Computed values

LiCaBr3Cl2 (Pnma), gap: HSE06, wavelength: 589, thickness: 500
functional: an independent-particle absorption spectrum (r2SCAN, shifted to HSE06's gap)
calculated absorption onset relative to the band gap: 0.03 eV
n at 589 nm: 2.38
birefringence (λ = 589 nm): 1.631

CuHg2AlS4 (I-4), gap: HSE06, wavelength: 589, thickness: 500
functional: an independent-particle absorption spectrum (r2SCAN, shifted to HSE06's gap)
calculated absorption onset relative to the band gap: 0.02 eV
n at 589 nm: 2.85
birefringence (λ = 589 nm): 0.085

Cu3PO4 (P-3m1)
functional: an independent-particle absorption spectrum (r2SCAN, shifted to HSE06's gap)
calculated absorption onset relative to the band gap: 0.55 eV
birefringence (λ = 589 nm): 0.031
n at 589 nm: 2.31

GaGeSe (R-3m)
functional: an independent-particle absorption spectrum (r2SCAN+D4, shifted to HSE06's gap)
calculated absorption onset relative to the band gap: 0.16 eV
birefringence (λ = 589 nm): 0.060
n at 589 nm: 3.31